Simulation summary

Compound, Space group, System, Functional, Remark, Result
MgZr2Mo, P4/mmm, +0.75% uniaxial strain along [001], PET-MAD-S 1.6 (machine-learned potential), -, volume 21.2 Å3/atom
NiCu3O6, "Cmmm, no. 65", -, MS0, -, N(E) within ~0.2 eV of E_F 0.205 states/eV per atom; spin polarisation near the Fermi level -16.90 %; largest on-site spin moment 0.990 μ_B
Ge2MoF8, P-1, -, r²SCAN+U+rVV10, -, formation energy per atom -2.41 eV per atom
V13Mo3, "Amm2, no. 38", -, DFT (r2SCAN), -, volume 13.8 Å3/atom
I4/mmm Bi2O2Se(103) covered by Pm-3m SrTl(110), -, -, r²SCAN+rVV10, -, d_min (film–substrate) 2.38 angstrom
SnGe3O8, "Immm, no. 71", "Ge vacancy (V(Ge)), site 2b at 0 0.5 0.5", hybrid DFT (HSE06), further charges may be stable, (+/0) level relative to the valence band maximum 0.85 eV; (+/0) level's depth below the conduction band minimum 2.44 eV; (0/3−) level relative to the valence band maximum 1.89 eV; (0/3−) level's depth below the conduction band minimum 1.41 eV; (3−/4−) level relative to the valence band maximum 2.02 eV; (3−/4−) level's depth below the conduction band minimum 1.27 eV
Y6Zn5, "Immm, no. 71", -, DFT (r2SCAN), -, volume 24.2 Å3/atom
Pm-3m LaMg(100)/P-3m1 CaMg2Sb2(0001) stack, -, -, r²SCAN+rVV10 with HSE06 band edges, this method failed a lab check: a barrier's change between two metals on one substrate, φ_Bn 0.0524 eV; φ_Bp 1.12 eV